DFT results

According to DFT-HSE06, TlLu2GaS4 (R-3m) has a conventional cell volume (hexagonal axes) of 582.7 Å³ and a number of atoms in the cell of 24.
According to DFT-r2SCAN, CoTi3TaO10 (C2/m) has a cell volume V (60 atoms) of 679.2 Å³.
At the MACE-MPA-0+D3(BJ) (machine-learned potential) level, the indium gallium phosphide In<sub>3</sub>GaP<sub>4</sub> (P-4m2, no. 115) shows a cell volume of 195.9 Å³ and a number of formula units Z of 1.
At the RPBE level, gamma-Ge<sub>3</sub>N<sub>4</sub> (Fd-3m, no. 227) shows a cell volume V of 585.8 Å³ and a number of formula units Z of 8.
According to DFT-PBEsol, Cd2Sn3O8 (C2/m) has a unit cell volume of 356.3 Å³ and a number of formula units Z of 2.
At the DFT-PBEsol level, Zr3Zn (Pmm2) shows a unit cell volume of 80.89 Å³, a number of atoms in the cell of 4 and a volume per atom of 20.22 Å³.
At the DFT-r2SCAN level, the thallium lead sulfide TlPb<sub>5</sub>S<sub>6</sub> (C2/m, no. 12) shows a volume of the unit cell (24 atoms) of 633.4 Å³ and a volume per atom of 26.39 Å³.
At the DFT-PBEsol level, the Y-Ag-Al compound Y<sub>3</sub>Ag<sub>2</sub>Al (P4/mmm, no. 123) shows a unit-cell volume of 137.6 Å³ and a number of formula units Z of 1.